We ran vdW-DF2 on rock salt NdN and found that its cell volume V is 145.9 Å³ and its number of formula units Z is 4.

We ran DFT-r2SCAN on Mn3O(CN2)2 (P-3m1, trigonal) and found that its cell volume V (Z = 1) is 111.1 Å³.

When Li5Ca4MgAs5 (R3m, rhombohedral) is calculated with r²SCAN+rVV10, the cell volume V (hexagonal axes) is 909.0 Å³ and the number of atoms in the cell is 45.

We ran DFT-PBEsol on Ca5Au4Ge (P4/mmm, tetragonal) and found that its cell volume V is 227.6 Å³ and its number of formula units Z is 1.